[DFT-LDA] Pd4Pt2Ge3 (Amm2, No. 38) (remark: doubtful: the cell and its end members may not have kept one structure): energy relative to the composition-weighted average of Pt2Ge and Pd2Ge in their P-62m forms = -27.98 meV per atom